First-principles data

antipolar orthorhombic hafnium oxide by r2SCAN → cell volume V (Z = 8) 265.1 Å³
tetragonal HfZn6Zr (#107) by PBEsol → unit-cell volume 252.5 Å³, number of atoms in the cell 16
monoclinic Hg2O5Pu (#15) by r2SCAN → unit cell volume (Z = 4) 502.4 Å³, volume per atom 15.70 Å³
monoclinic GeO4Si (#4) by MACE-MPA-0 (machine-learned potential) → unit-cell volume 190.4 Å³, number of formula units Z 2, volume per atom 15.87 Å³
orthorhombic LuO4ScSr (#36) by r2SCAN → unit cell volume 373.0 Å³, number of atoms in the cell 28, volume per atom 13.32 Å³
tetragonal Ca2O6ScV (#123) by r2SCAN → volume of the unit cell 119.4 Å³, number of atoms in the cell 10
Zn3Bi2 (Pn-3m) by SevenNet-l3i5 (machine-learned potential) → unit-cell volume 288.9 Å³, number of atoms in the cell 10
rhombohedral C4F6 (#166) by rVV10 → unit cell volume (hexagonal axes) 399.3 Å³, number of formula units Z 3
monoclinic BiInS2Se (#11) by r²SCAN+rVV10 → cell volume (Z = 2) 261.5 Å³, volume per atom 26.15 Å³
cubic barium iron niobate (Ba2FeNbO6) (#225) by CHGNet 0.3.0 (machine-learned potential) (remark: not the ground state) → cell volume (40 atoms) 555.0 Å³, volume per atom 13.87 Å³
cubic AlCoGa (#216) by SevenNet-l3i5 (machine-learned potential) → unit cell volume (12 atoms) 182.2 Å³, volume per atom 15.18 Å³
Bi3TeS6 (P21/m) by LDA → cell volume (20 atoms) 480.8 Å³
NiMo5Ir2 (P-4m2) by r2SCAN → cell volume (8 atoms) 118.6 Å³
TiTaS2Te2 (P3m1) by rev-vdW-DF2 → conventional cell volume 136.4 Å³, number of formula units Z 1
tetragonal Mo2TaW5 (#139) by AM05 → volume of the conventional unit cell (16 atoms) 253.1 Å³, volume per atom 15.82 Å³
trigonal AlN2W (#156) by r2SCAN → conventional cell volume (Z = 1) 44.24 Å³